DFT results

r2SCAN+D4 gives Sb4Te in R-3m an average volume per atom of 31.2 Å³ per atom.

r2SCAN+rVV10 gives a C$_2$H$_{12}$N$_6$O$_6$S$_2$Zn(100) slab in Fdd2 (outermost layer H, subsurface N (out of NO), 2 H (out of H$_3$N), CNS (out of CNSO), O (out of CNSO), O, H, HN (out of H$_3$N), O (out of NO), H, ZnH$_2$ and NO) a height of occupied surface states above the valence-band maximum (VBM) of 0.29 eV, an unoccupied surface-state position below the conduction band edge of 0.25 eV and a direction-averaged surface stress (tensile positive) of 0.2 N/m.

r2SCAN + SOC gives Li$_4$PTe in P$\bar{1}$ a valence-band spin splitting of 0.00 meV, a spin-splitting parameter α of the valence band of 0.00 eV Å, an energy separation of the spin-split conduction bands of 0.00 meV and a spin-splitting parameter α of the conduction band of 0.00 eV Å.

r²SCAN gives BaInNbO$_5$ in C2/c (remark: elastically unstable) a second-order elastic constant C$_{46}$ of 27.4 GPa.

r²SCAN predicts that HfSnB in P-3m1 has a compression modulus of 123 GPa.

r²SCAN predicts that Ag$_3$Zn$_4$ in Immm has a bare conduction-electron plasma energy E$_p$ of 8.93 eV, a smallest principal Drude plasma energy ħω_p of 8.30 eV, an energy of the lowest plasmon mode of 8.99 eV, a −ε′/ε″ (633 nm) of 1.1, a total solar absorptance of an opaque surface of 19 % and a visible light transmission (VLT) through a 10 nm film of 26 %.

EAM (force field) predicts that the (11-20) surface of CoCu2Al4 in R-3m (6.9 Å film) has a surface energy per unit area of 1.40 J/m2.

HSE06 predicts that an In monovacancy (VIn) in indium titanate in Pnma (on the 4c site with fractional coordinates (0.1, 0.25, 0.08)) (remark: further charges may be stable) has a trap level E$_t$ − E$_v$ (3+/2+) of 0.74 eV, a trap depth E$_c$ − E$_t$ (3+/2+) of 2.95 eV, a trap level E$_t$ − E$_v$ (2+/1+) of 1.39 eV, a trap depth E$_c$ − E$_t$ (2+/1+) of 2.31 eV, a trap level E$_t$ − E$_v$ (1+/1-) of 1.45 eV and a trap depth E$_c$ − E$_t$ (1+/1-) of 2.24 eV.